DFT results

- 2H-tungsten diselenide (P63/mmc, no. 194): MACE-MPA-0+D3(BJ) (machine-learned potential) volume of the unit cell 123.6 Å³, number of atoms in the cell 6
- orthorhombic Li2Al (Immm, no. 71): r²SCAN unit cell volume 99.84 Å³, number of atoms in the cell 6
- hexagonal RbLiTe (P63/mmc, no. 194): r²SCAN unit cell volume 206.0 Å³, number of atoms in the cell 6
- orthorhombic TiNb2Ru6Al3 (Immm, no. 71): r²SCAN conventional cell volume 343.8 Å³, number of atoms in the cell 24
- monoclinic Cu2Ge2O5 (Cc, no. 9): r²SCAN cell volume V (Z = 4) 566.3 Å³
- monoclinic Au7Al3 (C2/m, no. 12): GGA-PBEsol volume of the unit cell 330.6 Å³, number of formula units Z 2
- alpha-yttrium fluorosulfide (P4/nmm, no. 129): GGA-PBEsol unit cell volume (Z = 2) 94.51 Å³
- rhombohedral UB (R-3m, no. 166): r²SCAN volume of the conventional unit cell (hexagonal axes, 12 atoms) 178.9 Å³